Formula & Symmetry & System & Theory & Result \\
\hline
orthorhombic CoNi$_3$Si$_8$ & Cmmm, No. 65 & +0.75% isotropic strain within the (010) plane & DFT-PBEsol & volume 12.9 Å³ per atom \\
rhombohedral Ni$_2$CuAl$_4$ & R-3m, No. 166 & (11-20) face, 10.1-Å-thick slab & DFT-PBEsol & surface energy 1.61 J/m² \\